Calculated properties

## NaSn2Cl5 (Pnnm)
r2SCAN+rVV10 results
elastic constant C11: 24.7 GPa
elastic constant C12: 13.4 GPa
elastic constant C13: 9.0 GPa
elastic constant C22: 27.5 GPa
elastic constant C23: 16.8 GPa
elastic constant C33: 34.0 GPa

## In1 Pt2 Sc3 (P4/mmm)
MACE-MPA-0 (machine-learned potential) results
lowest q = 0 optical phonon frequency ν_opt (minus sign if imaginary): 56.92 1/cm